compound & symmetry & functional & remark & result \\
\hline
Cu5 Ge3 Sr1 & Cmcm & r²SCAN & - & volume of the conventional unit cell (36 atoms) 590.4 Å³ \\
Nb2O2IBr3 & P1 & CHGNet 0.3.0+D3(BJ) (machine-learned potential) & - & cell volume 187.8 Å³; number of formula units Z 1 \\
Mn1 Pr1 Si1 & P4/nmm & r²SCAN & doubtful & cell volume (6 atoms) 129.5 Å³ \\
Na1 O4 Pt3 & Pm-3n & GGA-PBE & - & cell volume V (16 atoms) 190.7 Å³ \\
CaCd3I8 & R-3m & r2SCAN+rVV10 & - & unit cell volume (hexagonal axes) 1335 Å³; number of atoms in the cell 36 \\
F6 Mn1 Ti1 & R-3 & GGA-PBEsol & - & volume of the conventional unit cell (hexagonal axes) 338.8 Å³; number of formula units Z 3 \\
Al2 As4 Be1 Si1 & I-42m & r²SCAN & - & unit cell volume 335.0 Å³; number of formula units Z 2 \\
Ru1 S2 Sc6 & P-62m & GGA-PBEsol & - & unit-cell volume (9 atoms) 163.7 Å³ \\
Al2 As3 In2 P1 & Cmmm & GGA-PBEsol & - & unit cell volume (16 atoms) 319.9 Å³; volume per atom 19.99 Å³ \\
Pd7In & Fm-3m & r²SCAN & - & unit cell volume (Z = 4) 492.8 Å³; volume per atom 15.40 Å³ \\
Co2 Fe3 Mn1 Pt2 & Pmmm & PET-OMat-S (machine-learned potential) & - & cell volume (8 atoms) 103.2 Å³ \\
Co1 In2 Na3 O6 & C2/m & r²SCAN & - & cell volume 273.3 Å³; number of atoms in the cell 24 \\